DFT results

crystal & symmetry & system & theory & remark & result \\
\hline
PbS$_{2}$ & #58 & - & r2SCAN + SOC & - & valence-band spin splitting Δ$_{v}$ 0.00 meV; linear-in-k valence-band spin-splitting parameter 0.00 eV Å; conduction-electron spin splitting 0.00 meV; k-linear conduction-band spin-splitting coefficient 0.00 eV Å \\
Cd$_{2}$ZnO$_{3}$ & #44 & Li-on-Cd substitution ($\mathrm{Li_{Cd}}$), in the growth environment that most promotes this defect & r2SCAN with HSE06 band edges & further charges may be stable & formation energy at the VBM for charge state +1 2.06 eV; formation energy at the VBM for charge state 0 1.77 eV; formation energy at the VBM for charge state -1 1.98 eV \\
Cu2HgSiTe3Se & Cm & (110) surface & r2SCAN meta-GGA & - & surface energy γ 0.3 J/m² \\
Ni$_{3}$S$_{2}$(01-12)/NaHF$_{2}$(01-12) & - & - & r2SCAN+rVV10 & - & shortest nearest-neighbour distance across the interface 1.99 angstrom \\